## BaTi4O9 in Pmmn
r2SCAN results
phonon contribution to the entropy (T = 50 K): 21 J/(mol K)
phonon contribution to the entropy (T = 100 K): 70 J/(mol K)
phonon contribution to the entropy (T = 200 K): 178 J/(mol K)
phonon contribution to the entropy (T = 298 K): 272 J/(mol K)
phonon contribution to the entropy (T = 600 K): 480 J/(mol K)
phonon contribution to the entropy (T = 1000 K): 650 J/(mol K)

## tetragonal barium strontium indium oxide (Ba2SrIn2O6) in I4/mmm, #139
r2SCAN results
phonon contribution to the entropy (T = 50 K): 32 J/(mol K)
phonon contribution to the entropy (T = 100 K): 102 J/(mol K)
phonon contribution to the entropy (T = 200 K): 224 J/(mol K)
phonon contribution to the entropy (T = 298 K): 314 J/(mol K)
phonon contribution to the entropy (T = 600 K): 491 J/(mol K)
phonon contribution to the entropy (T = 1000 K): 627 J/(mol K)

## AgScSeS in R3m
r2SCAN results
phonon contribution to the entropy (T = 50 K): 26.8 J/(mol K)
phonon contribution to the entropy (T = 100 K): 61.2 J/(mol K)
phonon contribution to the entropy (T = 200 K): 114.4 J/(mol K)
phonon contribution to the entropy (T = 298 K): 150.8 J/(mol K)
phonon contribution to the entropy (T = 600 K): 218.0 J/(mol K)
phonon contribution to the entropy (T = 1000 K): 268.4 J/(mol K)

## trigonal magnesium cadmium oxide (Mg2CdO3) in P-3m1, #164
r2SCAN results
phonon contribution to the entropy (T = 50 K): 4.2 J/(mol K)
phonon contribution to the entropy (T = 100 K): 21.0 J/(mol K)
phonon contribution to the entropy (T = 200 K): 68.4 J/(mol K)
phonon contribution to the entropy (T = 298 K): 111.0 J/(mol K)
phonon contribution to the entropy (T = 600 K): 204.0 J/(mol K)
phonon contribution to the entropy (T = 1000 K): 277.2 J/(mol K)

## K2CdPb in Cmcm
r2SCAN results
phonon contribution to the entropy (T = 50 K): 52.0 J/(mol K)
phonon contribution to the entropy (T = 100 K): 107.6 J/(mol K)
phonon contribution to the entropy (T = 200 K): 172.4 J/(mol K)
phonon contribution to the entropy (T = 298 K): 211.6 J/(mol K)
phonon contribution to the entropy (T = 600 K): 280.8 J/(mol K)
phonon contribution to the entropy (T = 1000 K): 331.6 J/(mol K)

## Bi10Mo3O24 in C2
r2SCAN results
phonon contribution to the entropy (T = 50 K): 148 J/(mol K)
phonon contribution to the entropy (T = 100 K): 370 J/(mol K)
phonon contribution to the entropy (T = 200 K): 736 J/(mol K)
phonon contribution to the entropy (T = 298 K): 1014 J/(mol K)
phonon contribution to the entropy (T = 600 K): 1587 J/(mol K)
phonon contribution to the entropy (T = 1000 K): 2039 J/(mol K)

## monoclinic Mg2Ge3O8 in C2/m, #12
r2SCAN results
phonon contribution to the entropy (T = 50 K): 6 J/(mol K)
phonon contribution to the entropy (T = 100 K): 30 J/(mol K)
phonon contribution to the entropy (T = 200 K): 107 J/(mol K)
phonon contribution to the entropy (T = 298 K): 185 J/(mol K)
phonon contribution to the entropy (T = 600 K): 370 J/(mol K)
phonon contribution to the entropy (T = 1000 K): 526 J/(mol K)

## Mn2Mo3O8 in P63mc
r²SCAN+U results
phonon contribution to the entropy (T = 50 K): 10 J/(mol K)
phonon contribution to the entropy (T = 100 K): 46 J/(mol K)
phonon contribution to the entropy (T = 200 K): 138 J/(mol K)
phonon contribution to the entropy (T = 298 K): 224 J/(mol K)
phonon contribution to the entropy (T = 600 K): 415 J/(mol K)
phonon contribution to the entropy (T = 1000 K): 572 J/(mol K)

## tetragonal terbium palladium germanide (TbPd2Ge2) in I4/mmm, #139
r2SCAN results
phonon contribution to the entropy (T = 50 K): 29.0 J/(mol K)
phonon contribution to the entropy (T = 100 K): 78.5 J/(mol K)
phonon contribution to the entropy (T = 200 K): 151.0 J/(mol K)
phonon contribution to the entropy (T = 298 K): 197.5 J/(mol K)
phonon contribution to the entropy (T = 600 K): 283.0 J/(mol K)
phonon contribution to the entropy (T = 1000 K): 346.0 J/(mol K)

## monoclinic MnPSe4 in C2/m, #12
r²SCAN+rVV10 results
phonon contribution to the entropy (T = 50 K): 18.0 J/(mol K)
phonon contribution to the entropy (T = 100 K): 61.8 J/(mol K)
phonon contribution to the entropy (T = 200 K): 139.2 J/(mol K)
phonon contribution to the entropy (T = 298 K): 193.2 J/(mol K)
phonon contribution to the entropy (T = 600 K): 293.4 J/(mol K)
phonon contribution to the entropy (T = 1000 K): 369.0 J/(mol K)

## orthorhombic Ca2GeO4 in Pnma, #62
r2SCAN results
phonon contribution to the entropy (T = 50 K): 6.3 J/(mol K)
phonon contribution to the entropy (T = 100 K): 30.1 J/(mol K)
phonon contribution to the entropy (T = 200 K): 86.1 J/(mol K)
phonon contribution to the entropy (T = 298 K): 134.4 J/(mol K)
phonon contribution to the entropy (T = 600 K): 239.4 J/(mol K)
phonon contribution to the entropy (T = 1000 K): 324.8 J/(mol K)

## orthorhombic potassium cadmium chloride (KCdCl3) in Pnma, #62
r²SCAN+rVV10 results
phonon contribution to the entropy (T = 50 K): 27.0 J/(mol K)
phonon contribution to the entropy (T = 100 K): 75.5 J/(mol K)
phonon contribution to the entropy (T = 200 K): 147.5 J/(mol K)
phonon contribution to the entropy (T = 298 K): 194.0 J/(mol K)
phonon contribution to the entropy (T = 600 K): 279.5 J/(mol K)
phonon contribution to the entropy (T = 1000 K): 342.5 J/(mol K)

## AgCuMgF6 in P-31c
r2SCAN results
phonon contribution to the entropy (T = 50 K): 20.7 J/(mol K)
phonon contribution to the entropy (T = 100 K): 63.9 J/(mol K)
phonon contribution to the entropy (T = 200 K): 153.0 J/(mol K)
phonon contribution to the entropy (T = 298 K): 224.1 J/(mol K)
phonon contribution to the entropy (T = 600 K): 368.1 J/(mol K)
phonon contribution to the entropy (T = 1000 K): 479.7 J/(mol K)

## hexagonal BaZnOTe in P6_3mc, #186
r²SCAN+rVV10 results
phonon contribution to the entropy (T = 50 K): 24.0 J/(mol K)
phonon contribution to the entropy (T = 100 K): 60.0 J/(mol K)
phonon contribution to the entropy (T = 200 K): 112.8 J/(mol K)
phonon contribution to the entropy (T = 298 K): 148.0 J/(mol K)
phonon contribution to the entropy (T = 600 K): 214.8 J/(mol K)
phonon contribution to the entropy (T = 1000 K): 264.8 J/(mol K)

## Ag2ScGaS4 in I-4
r2SCAN results
phonon contribution to the entropy (T = 50 K): 53.6 J/(mol K)
phonon contribution to the entropy (T = 100 K): 116.0 J/(mol K)
phonon contribution to the entropy (T = 200 K): 213.6 J/(mol K)
phonon contribution to the entropy (T = 298 K): 283.2 J/(mol K)
phonon contribution to the entropy (T = 600 K): 416.0 J/(mol K)
phonon contribution to the entropy (T = 1000 K): 516.8 J/(mol K)

## hexagonal yttrium manganese indium sulfide (Y3MnInS7) in P6_3, #173
r2SCAN results
phonon contribution to the entropy (T = 50 K): 37 J/(mol K)
phonon contribution to the entropy (T = 100 K): 121 J/(mol K)
phonon contribution to the entropy (T = 200 K): 270 J/(mol K)
phonon contribution to the entropy (T = 298 K): 376 J/(mol K)
phonon contribution to the entropy (T = 600 K): 575 J/(mol K)
phonon contribution to the entropy (T = 1000 K): 726 J/(mol K)

## orthorhombic yttrium germanide (Y5Ge4) in Cmce, #64
r2SCAN results
phonon contribution to the entropy (T = 50 K): 33.3 J/(mol K)
phonon contribution to the entropy (T = 100 K): 117.9 J/(mol K)
phonon contribution to the entropy (T = 200 K): 248.4 J/(mol K)
phonon contribution to the entropy (T = 298 K): 333.0 J/(mol K)
phonon contribution to the entropy (T = 600 K): 486.9 J/(mol K)
phonon contribution to the entropy (T = 1000 K): 601.2 J/(mol K)

## monoclinic Y4N2SeS2 in C2/m, #12
r2SCAN results
phonon contribution to the entropy (T = 50 K): 18.0 J/(mol K)
phonon contribution to the entropy (T = 100 K): 70.2 J/(mol K)
phonon contribution to the entropy (T = 200 K): 169.2 J/(mol K)
phonon contribution to the entropy (T = 298 K): 243.0 J/(mol K)
phonon contribution to the entropy (T = 600 K): 388.8 J/(mol K)
phonon contribution to the entropy (T = 1000 K): 500.4 J/(mol K)

## SrCr4Se8 in R-3m
r²SCAN+rVV10 results
phonon contribution to the entropy (T = 50 K): 58 J/(mol K)
phonon contribution to the entropy (T = 100 K): 169 J/(mol K)
phonon contribution to the entropy (T = 200 K): 346 J/(mol K)
phonon contribution to the entropy (T = 298 K): 465 J/(mol K)
phonon contribution to the entropy (T = 600 K): 685 J/(mol K)
phonon contribution to the entropy (T = 1000 K): 850 J/(mol K)

## Cu3Nb2O8 in P-1
r2SCAN results
phonon contribution to the entropy (T = 50 K): 25 J/(mol K)
phonon contribution to the entropy (T = 100 K): 78 J/(mol K)
phonon contribution to the entropy (T = 200 K): 186 J/(mol K)
phonon contribution to the entropy (T = 298 K): 276 J/(mol K)
phonon contribution to the entropy (T = 600 K): 469 J/(mol K)
phonon contribution to the entropy (T = 1000 K): 627 J/(mol K)

## SrSnB2S6 in R-3
r2SCAN results
phonon contribution to the entropy (T = 50 K): 37 J/(mol K)
phonon contribution to the entropy (T = 100 K): 99 J/(mol K)
phonon contribution to the entropy (T = 200 K): 203 J/(mol K)
phonon contribution to the entropy (T = 298 K): 279 J/(mol K)
phonon contribution to the entropy (T = 600 K): 433 J/(mol K)
phonon contribution to the entropy (T = 1000 K): 555 J/(mol K)

## orthorhombic barium zinc antimonide (Ba2ZnSb2) in Ibam, #72
r²SCAN+rVV10 results
phonon contribution to the entropy (T = 50 K): 42.5 J/(mol K)
phonon contribution to the entropy (T = 100 K): 105.0 J/(mol K)
phonon contribution to the entropy (T = 200 K): 183.5 J/(mol K)
phonon contribution to the entropy (T = 298 K): 232.0 J/(mol K)
phonon contribution to the entropy (T = 600 K): 318.0 J/(mol K)
phonon contribution to the entropy (T = 1000 K): 381.5 J/(mol K)

## orthorhombic holmium molybdenum boride (HoMoB4) in Pbam, #55
r2SCAN results
phonon contribution to the entropy (T = 50 K): 3.6 J/(mol K)
phonon contribution to the entropy (T = 100 K): 17.4 J/(mol K)
phonon contribution to the entropy (T = 200 K): 51.6 J/(mol K)
phonon contribution to the entropy (T = 298 K): 84.6 J/(mol K)
phonon contribution to the entropy (T = 600 K): 166.2 J/(mol K)
phonon contribution to the entropy (T = 1000 K): 237.0 J/(mol K)

## monoclinic Ag2ZnSnTe3S in Cm, #8
r²SCAN+rVV10 results
phonon contribution to the entropy (T = 50 K): 76.8 J/(mol K)
phonon contribution to the entropy (T = 100 K): 162.4 J/(mol K)
phonon contribution to the entropy (T = 200 K): 280.0 J/(mol K)
phonon contribution to the entropy (T = 298 K): 355.2 J/(mol K)
phonon contribution to the entropy (T = 600 K): 491.2 J/(mol K)
phonon contribution to the entropy (T = 1000 K): 592.8 J/(mol K)